DFT results

| formula | symmetry | case | theory | remark | result |
|---|---|---|---|---|---|
| HfIr3 (110) on ScAl3N4 (010) [wurtzite (11-20)] | - | - | r2SCAN+rVV10 with HSE06 band edges | this method failed a lab check: a barrier's change between two metals on one substrate | φBn 2.52 eV; φBp 2.52 eV |
| Au5Pd4Zn2 | P2/m, monoclinic | - | DFT (r2SCAN) | - | volume-normalised absorption cross-section of a small spherical particle in water over 400–700 nm 20 μm²/μm³; volume-normalised absorption cross-section of a small spherical particle in water over 700–1350 nm 5.7 μm²/μm³ |
| AuCsNa | I4/mmm, tetragonal | - | DFT (r2SCAN) | - | imaginary part of the interband dielectric function at 3 eV 5.7; imaginary part of the interband dielectric function at 5 eV 2.9 |
| CeAuGe | P63mc | (10-12) surface, ending in Ge over Au and 2 Ce | DFT (r2SCAN) | - | WF 3.71 eV |
| NiScTi | Pnma, orthorhombic | - | DFT (r2SCAN) | - | bare plasma frequency ωpl 2.28 eV; r.m.s. Fermi speed 2.38 ×10⁵ m/s; ρ0λ product 25.1 ×10⁻¹⁶ Ω m²; lowest free-carrier plasma energy 2.00 eV; maximum Drude plasma frequency 2.53 eV; resistivity–mean free path product along the best axis 19.6 ×10⁻¹⁶ Ω m² |
| HgSe2Zn | Pmn21, orthorhombic | evaluated at temperature T = 300 K | r2SCAN+rVV10 | - | κph ∥ a 1.1 W/m·K; κph ∥ b 0.51 W/m·K; κL,c 0.75 W/m·K |
| C2Nb4SnTe | P-6m2, hexagonal | - | DFT (r2SCAN) | - | maximum ρλ over the transport axes 28.9 ×10⁻¹⁶ Ω m² |
| AlSc5Zn4 | P4/mmm, tetragonal | - | DFT (r2SCAN) | - | lattice parameter a 3.333 Å; c 16.77 Å; density ρ 4.576 g cm⁻³; average distance from each atom to its closest neighbor 2.884 Å |